DFT results

Compound  Space group  Case  Theory  Remark  Result
Lu2NiMnO6  P21/c  at 300 K  r2SCAN+U  -  κ_lat 6.5 W m⁻¹ K⁻¹; κL (isotopically pure) 6.5 W m⁻¹ K⁻¹; phonon thermal conductivity for a grain size of 100 nm 3.9 W m⁻¹ K⁻¹; phonon thermal diffusivity 2.1 mm²/s; constant-volume heat capacity 3.03 MJ/(m³ K); heat-capacity-weighted relative anharmonic linewidth (% of phonon frequency) 1.8
zinc-blende BeTe  -  -  DFT-r2SCAN  -  E_f -0.47 eV atom⁻¹
Co2CaO6  P-31m  -  DFT-r2SCAN  -  minimum optical phonon frequency ω_min at the Γ point (imaginary modes negative) -302.2 cm-1
Na3NiH5  Cmcm  -  DFT-r2SCAN  -  principal EFG component Vzz at the Ni site -13.1 ×10²¹ V/m²; η of the EFG at Ni 0.49; magnitude of the Ni quadrupole coupling constant 51.3 MHz; maximum nickel nuclear quadrupole resonance (NQR) frequency 26.6 MHz
AcCsF4  P4/mmm  -  DFT-r2SCAN  -  me* (∥ ab) 0.51 mₑ; electron m* (∥ c) 0.66 mₑ
P42/nmc ZrO2 (100)/I4/mmm KAgO (110) heterointerface  -  -  r2SCAN+rVV10 with HSE06 band edges  -  VBM of ZrO2 relative to KAgO 0.0463 eV; CBM of ZrO2 relative to KAgO 2.78 eV
Zn3Mo4Nb2C3  C2/c  -  DFT-r2SCAN  -  mean Bader atomic volume of niobium 15.1 Å^3; mean Bader atomic volume of molybdenum 14.2 Å^3; mean Bader atomic volume of zinc 15.6 Å^3; mean Bader atomic volume of carbon 9.5 Å^3
Al4GaPt  I41/amd  (110) facet, 4.2 Å film  DFT (LDA)  -  vacuum work function 4.43 eV
Sc4Ag2ZnIn  R-3m  -  DFT-r2SCAN  metallic, and in good metals electrons carry most of the heat  ratio of bulk modulus to shear modulus 2.48; longitudinal sound velocity vL 4.64 km/s; transverse sound velocity 2.38 km/s; mean acoustic wave velocity 2.66 km/s; characteristic Debye temperature Θ 291 K; minimum lattice contribution to the thermal conductivity 0.70 W m⁻¹ K⁻¹
CuBa2O2Cl  R-3m  -  r2SCAN shifted to the HSE06 gap  -  direct absorption edge (α = 1 μm⁻¹) 3.94 eV; theoretical energy difference ΔE (absorption onset minus band gap) 0.05 eV; direct absorption edge (α = 10 μm⁻¹) 4.31 eV; absorption coefficient at 589 nm from direct transitions 0.00 per μm; ideal solar cell efficiency for a 0.5 μm thick absorber with direct absorption only 0.1 %
AuYBaTeSe2  Cmcm  (010) facet, terminated by Ba over 2 Se  r2SCAN+rVV10  -  position of filled surface states above the valence band edge 0.29 eV; unoccupied surface-state position below the conduction band edge 0.15 eV; half the trace of the surface stress tensor (tensile positive) -0.2 N/m
InTmPbCl6  P-31c  -  r2SCAN+rVV10 shifted to the HSE06 gap  4f levels left out  direct absorption edge (α = 1 μm⁻¹) 4.36 eV; theoretical energy difference ΔE (absorption onset minus band gap) 0.06 eV; direct absorption edge (α = 10 μm⁻¹) 4.58 eV; absorption coefficient at 589 nm from direct transitions 0.00 per μm; ideal solar cell efficiency for a 0.5 μm thick absorber with direct absorption only 0.0 %
L12 TiIr3  Pm-3m  at 5 GPa  CHGNet 0.3.0 (machine-learned potential)  -  minimum optical phonon frequency ω_min at the Γ point (imaginary modes negative) 71.29 cm-1
GaZnZr  P63/mmc  -  DFT-r2SCAN  -  ε1 at 633 nm 4.4; imaginary part of the dielectric constant at a wavelength of 633 nm 20
PbS  Pnma  holes  HSE06 with spin–orbit coupling  -  maximum power factor divided by relaxation time at 300 K 13 ×10¹⁰ W/(m K² s); maximum power factor divided by relaxation time at 600 K 41 ×10¹⁰ W/(m K² s); maximum power factor divided by relaxation time at 900 K 77 ×10¹⁰ W/(m K² s)
NiAg2O2  C2/m  (110) facet, terminated by O over Ag  DFT-r2SCAN  -  specific surface energy 0.94 J m⁻²